First-principles data

* CuZr2 (space group C2/m, monoclinic): r²SCAN C44 46.7 GPa, C55 54.8 GPa, C66 13.4 GPa, C15 -5.0 GPa, C25 -4.7 GPa, C35 17.6 GPa